DFT (r2SCAN) run on Sr2MnSnO6 [I4/m] finished: unit cell volume (20 atoms) = 241.4 Å³, volume per atom = 12.07 Å³